r2SCAN meta-GGA predicts that the (110) surface of LiAsO3 (C2/c) (ending in O (out of AsO2) over AsO (out of AsO2) and O, from the bulk band edges) has a surface electron affinity χ of 5.99 eV.

HSE06 hybrid DFT predicts that a (011) slab of KPO3NH3 (P2_1/c, monoclinic) (top layer O, then OH, from the bulk band edges) has a surface electron affinity χ of 0.47 eV.

HSE06 hybrid DFT predicts that the (010) surface of wolframite-type InVO4 (P2/c) (ending in 2 O over In, from the bulk band edges) has a surface electron affinity χ of 4.67 eV.

r2SCAN meta-GGA gives a (101) slab of SmMg2H7 (P4_12_12, tetragonal) (top layer H (out of Mg2H3), then MgH (out of Mg2H3), Mg, a half-occupied layer of H and H, from the bulk band edges) (remark: 4f levels left out) a surface electron affinity χ of 2.13 eV.